At the r²SCAN + spin-orbit coupling level, monoclinic FeSbSe (space group P2₁/c, no. 14) (remark: The undoped crystal's own electrons and holes change the coefficient by 10 μV/K or more up to 10¹⁹ per cm³ at 600 K and up to 10²⁰ at 900 K, and the second set's often at heavier doping and lower temperature too. Those values, of which some even have their sign reversed, hang on the gap, and on giving electrons and holes the same relaxation time. r2SCAN usually makes a gap too narrow) shows a undoped Seebeck coefficient (600 K) of -69 μV/K and a undoped Seebeck coefficient (900 K) of -160 μV/K.
At the HSE06 + spin-orbit coupling level, ZrNiGe (space group Pnma) shows a undoped Seebeck coefficient (300 K) of -17 μV/K, a undoped Seebeck coefficient (600 K) of -30 μV/K and a undoped Seebeck coefficient (900 K) of -38 μV/K.
At the r²SCAN + spin-orbit coupling level, CaY2Te4 (space group P2/m) (remark: The undoped crystal's own electrons and holes change the coefficient by 10 μV/K or more up to 10¹⁹ per cm³ at 900 K, and the second set's often at heavier doping and lower temperature too. Those values hang on the gap, and on giving electrons and holes the same relaxation time. r2SCAN usually makes a gap too narrow. HSE06 gives these bands a gap of 0.90 eV) shows a undoped Seebeck coefficient (best conducting, 300 K) of -190 μV/K, a undoped Seebeck coefficient (best conducting, 600 K) of -176 μV/K, a undoped Seebeck coefficient (best conducting, 900 K) of -148 μV/K, a undoped Seebeck coefficient (second, 300 K) of -170 μV/K, a undoped Seebeck coefficient (second, 600 K) of -186 μV/K and a undoped Seebeck coefficient (second, 900 K) of -167 μV/K.
At the r²SCAN + spin-orbit coupling level, monoclinic Ge₅SeS₄ (space group C2/m, no. 12) (remark: The undoped crystal's own electrons and holes change the coefficient by 10 μV/K or more up to 10¹⁸ per cm³ at 300 K, up to 10¹⁹ at 600 K and up to 10¹⁹ at 900 K, and the second set's often at heavier doping and lower temperature too. Those values hang on the gap, and on giving electrons and holes the same relaxation time. r2SCAN usually makes a gap too narrow. HSE06 gives these bands a gap of 0.14 eV) shows a undoped Seebeck coefficient (third, 300 K) of 49 μV/K, a undoped Seebeck coefficient (third, 600 K) of 43 μV/K and a undoped Seebeck coefficient (third, 900 K) of 37 μV/K.